First-principles data

Q: What does AM05 give for AgCoGeMn in F4̄3m, cubic?
A: The volume of the unit cell is 214.8 Å³ and the number of atoms in the cell is 16.

Task: estimate the DFT-PBE result for AlB2-type hafnium diboride in P6/mmm, hexagonal.
Answer: unit-cell volume 29.88 Å³ and number of formula units Z 1

Q: What does PET-OMat-S (machine-learned potential) give for C₄Nb₂TaW in R3m, rhombohedral?
A: The volume of the unit cell (hexagonal axes) is 267.4 Å³ and the number of atoms in the cell is 24.

Q: What does DFT-r2SCAN give for potassium aluminum molybdate in P3̄m1, trigonal?
A: The cell volume V (Z = 1) is 187.7 Å³.

Q: What does DFT-r2SCAN give for Ba₃Cu₂O₅Sc₂Se₂ in I4/mmm, tetragonal?
A: The volume of the conventional unit cell (Z = 2) is 485.5 Å³.

Task: estimate the DFT-PBEsol result for Cu₂F₅Na₃ in I4/mmm, tetragonal.
Answer: cell volume V (Z = 2) 244.8 Å³

Q: What does DFT-HSE06 give for lead aluminate in Ama2, orthorhombic?
A: The unit cell volume is 401.5 Å³, the number of atoms in the cell is 28 and the volume per atom is 14.34 Å³.

Q: What does DFT-r2SCAN give for As₃CsF₁₀ in Pm, monoclinic?
A: The unit cell volume is 274.5 Å³ and the number of atoms in the cell is 14.

Task: estimate the Tersoff (force field) result for ordered Si₀.₅Ge₀.₅ in P6̄m2, hexagonal.
Answer: volume of the unit cell (4 atoms) 85.12 Å³ and volume per atom 21.28 Å³

Q: What does r2SCAN+U give for brannerite-type cadmium metavanadate?
A: The unit cell volume is 214.4 Å³, the number of atoms in the cell is 18 and the volume per atom is 11.91 Å³.

Q: What does DFT-PBEsol give for CdClSbTe₂ in C2/m, monoclinic?
A: The volume of the conventional unit cell is 605.1 Å³ and the number of atoms in the cell is 20.

Q: What does DFT-PBE give for ScCuS2 in P3m1?
A: The cell volume is 73.45 Å³ and the number of atoms in the cell is 4.

Q: What does DFT-PBE give for MnNiY in Pnma, orthorhombic?
A: The cell volume V is 214.9 Å³ and the number of atoms in the cell is 12.

Task: estimate the DFT-r2SCAN result for MgZnCl4 in I-4.
Answer: conventional cell volume (12 atoms) 327.5 Å³ and volume per atom 27.29 Å³

Task: estimate the DFT-r2SCAN result for BiF₆Ga in R3̄, rhombohedral.
Answer: volume of the unit cell (hexagonal axes) 348.8 Å³, number of atoms in the cell 24 and volume per atom 14.53 Å³

Task: estimate the PET-OMAD-S (machine-learned potential) result for NbRh in P4/mmm.
Answer: cell volume V (2 atoms) 30.62 Å³

Task: estimate the DFT-r2SCAN result for niobium nitride in R3̄m, rhombohedral.
Answer: volume of the unit cell (hexagonal axes) 259.2 Å³ and number of formula units Z 12

Q: What does rev-vdW-DF2 give for Sn4Ge4SeS7 in P21?
A: The cell volume is 737.6 Å³, the number of formula units Z is 2 and the volume per atom is 23.05 Å³.

Q: What does DFT-PBEsol give for NbRu2Co in Pmm2?
A: The unit cell volume (Z = 2) is 107.4 Å³.

Task: estimate the DFT-r2SCAN result for Ta2RhZn in P4/mmm.
Answer: conventional cell volume 253.0 Å³ and number of formula units Z 4

Q: What does DFT-r2SCAN give for AuRu₂Sc₃ in P4/mmm, tetragonal?
A: The unit-cell volume (6 atoms) is 103.7 Å³.

Q: What does DFT (LDA) give for NiRh₂Ti₃ in P4/mmm, tetragonal?
A: The cell volume (Z = 1) is 81.84 Å³ and the volume per atom is 13.64 Å³.

Task: estimate the DFT-r2SCAN result for AgInTe2 in P-4m2.
Answer: volume of the conventional unit cell (Z = 1) 136.2 Å³ and volume per atom 34.06 Å³

Task: estimate the r2SCAN+rVV10 result for AlHTe in P6₃/mmc, hexagonal.
Answer: conventional cell volume (Z = 2) 123.8 Å³